FeSi2 (space group Cmce) / r²SCAN / electronic permittivity by r2SCAN 20.98 [experiment: electronic permittivity = 31.4]
NbMn4P2 (space group P4_2/mnm, no. 136) / r²SCAN / quadrupole coupling size (Mn) 28.9 MHz / highest NQR line (Mn) 8.58 MHz / field gradient Vzz (P) 3.07 ×10²¹ V/m² / field gradient's asymmetry (P) 0.19
Ag2CdGeS4 (space group Pna2_1, no. 33), T = 300 K / r²SCAN / frequency below which heat is carried (50%) 19 cm-1 / frequency below which heat is carried (90%) 82 cm-1
chalcopyrite magnesium silicon phosphide / strained cells' levels (r²SCAN, without spin-orbit coupling) / holes' deformation potential 2.4 eV
junction between Al0.4375In0.5625P and GaSb0.4375P0.5625 (substrate: InP(001)) / HSE06+SOC / electron barrier from the first layer into the second 0.000342 eV / hole barrier from the first layer into the second -0.799 eV / theoretical first layer's gap 1.84 eV / theoretical second layer's gap 1.04 eV
hexagonal AlB2(0001)/hexagonal HfB2(10-11) interface / r²SCAN+rVV10 / work of separation 3.36 J/m² / shortest distance across 1.81 Å / contact potential 1.69 eV
Ti2MoC3 (space group Pnma, no. 62) / r²SCAN / field gradient Vzz (Mo) -3.84 ×10²¹ V/m² / field gradient's asymmetry (Mo) 0.51 / quadrupole coupling size (Mo) 2.04 MHz / highest NQR line (Mo) 0.585 MHz
Ag2PdF5 (space group C2/c, no. 15) / r²SCAN / theoretical band gap 1.11 eV